First-principles data

Q: What does PBEsol give for CaLaCu4 (Imm2, orthorhombic)?
A: The lowest zone-center optical phonon frequency (negative if imaginary) is 90.33 cm^-1.

Task: estimate the r²SCAN result for ordered Mg0.25Zn0.75F2 (Immm, orthorhombic).
Answer: lowest zone-center optical phonon frequency (negative if imaginary) 65.26 cm^-1, mean electronic dielectric constant ε_∞ 2.289 and orientationally averaged refractive index in the long-wavelength limit 1.513

Q: What does PBEsol give for CsLiSe (P-6m2)?
A: The lowest zone-center optical phonon frequency (negative if imaginary) is 74.91 cm^-1, the mean electronic dielectric constant ε_∞ is 4.289, the average lattice thermal conductivity at 300 K is 1.756 W/m·K, the κ_lat ⊥ c at 300 K is 1.966 W/m·K, the phonon thermal conductivity along the c-axis at 300 K is 1.337 W/m·K and the isotropic average of the lattice thermal conductivity tensor at 300 K in the absence of isotopic disorder is 1.782 W/m·K.

Task: estimate the r²SCAN result for antiperovskite Ti3InN ((001) in-plane biaxial strain of -2%).
Answer: lowest zone-center optical phonon frequency (negative if imaginary) 164.2 cm^-1

Q: What does PBEsol give for Mg2HgZn2Te5 (I-4m2) (at 1.5 GPa)?
A: The lowest zone-center optical phonon frequency (negative if imaginary) is 24.42 cm^-1.

Task: estimate the PET-OMat-S (machine-learned potential) result for HgSc2Se2Te2 (C2, monoclinic).
Answer: lowest zone-center optical phonon frequency (negative if imaginary) 23.27 cm^-1

Task: estimate the PBEsol result for Ag2ZnSn (I-4m2).
Answer: lowest zone-center optical phonon frequency (negative if imaginary) 74.66 cm^-1

Task: estimate the r²SCAN result for TlSe-type In0.5Ga0.5Te (I4/mcm, tetragonal) (pressure: 2 GPa) (remark: doubtful).
Answer: lowest zone-center optical phonon frequency (negative if imaginary) -49.69 cm^-1

Q: What does PET-OMat-S (machine-learned potential) give for In5N4P (R3m, rhombohedral) (-0.75% uniaxial strain parallel to [0001])?
A: The lowest zone-center optical phonon frequency (negative if imaginary) is 38.43 cm^-1.

Task: estimate the PET-OMAD-S (machine-learned potential) result for Ga2AlPN2 (Imm2).
Answer: lowest zone-center optical phonon frequency (negative if imaginary) 131.2 cm^-1

Q: What does BEEF-vdW give for MgPt2Al (P4/mmm, tetragonal) (at the lattice parameters of MgAu2Al)?
A: The lowest zone-center optical phonon frequency (negative if imaginary) is 47.62 cm^-1.

Q: What does N12 give for Be4Se3O (P-43m, cubic) (+2% uniaxial strain parallel to [110])?
A: The lowest zone-center optical phonon frequency (negative if imaginary) is 150.7 cm^-1, the mean electronic dielectric constant ε_∞ is 5.873 and the orientationally averaged refractive index in the long-wavelength limit is 2.424.

Task: estimate the HSE06 result for HfAu2In (Fm-3m, cubic).
Answer: lowest zone-center optical phonon frequency (negative if imaginary) 84.55 cm^-1

Q: What does PET-OMat-S (machine-learned potential) give for YHfGa6 (P4/mmm, tetragonal)?
A: The lowest zone-center optical phonon frequency (negative if imaginary) is 62.97 cm^-1.

Task: estimate the r²SCAN+D3(BJ) result for CdI2-type SiS2 (P-3m1).
Answer: lowest zone-center optical phonon frequency (negative if imaginary) 241.5 cm^-1

Q: What does r²SCAN+rVV10 give for MoPtTe4 (P-3m1, trigonal)?
A: The lowest zone-center optical phonon frequency (negative if imaginary) is 30.73 cm^-1.

Q: What does PBEsol give for Ga2PN (P4/mmm, tetragonal) (+2.4% biaxial (001) strain at constant perpendicular cell length)?
A: The lowest zone-center optical phonon frequency (negative if imaginary) is -256.5 cm^-1.

Q: What does HSE06 give for Pt2CuAl (I4/mmm, tetragonal)?
A: The lowest zone-center optical phonon frequency (negative if imaginary) is 99.47 cm^-1.

Q: What does PBEsol give for Ti2CuPd5 (I4/mmm, tetragonal) (-3.6% biaxial (001) strain at constant perpendicular cell length)?
A: The lowest zone-center optical phonon frequency (negative if imaginary) is 95.17 cm^-1.

Task: estimate the PBEsol result for In2Ga2AsSbP2 (Pm) (at 1 GPa).
Answer: lowest zone-center optical phonon frequency (negative if imaginary) 40.38 cm^-1

Q: What does PET-OMAD-S (machine-learned potential) give for CdPbSn2S3Se (Pm) (on the lattice of PbGeSn2S3Se)?
A: The lowest zone-center optical phonon frequency (negative if imaginary) is 43.48 cm^-1.

Task: estimate the HSE06 result for Sc3CoAl3Ge2 (P-62m, hexagonal).
Answer: lowest zone-center optical phonon frequency (negative if imaginary) 177.4 cm^-1

Task: estimate the rVV10 result for MoOBr2I2 (C2/m, monoclinic) ((001) in-plane biaxial strain of +1.5%).
Answer: lowest zone-center optical phonon frequency (negative if imaginary) -139.7 cm^-1

Task: estimate the SevenNet-0 (machine-learned potential) result for Fe2Co3Pd (P4mm, tetragonal) (remark: doubtful: it relaxed to a cell whose proportions differ from the given one's by over 8%).
Answer: lowest zone-center optical phonon frequency (negative if imaginary) 78.59 cm^-1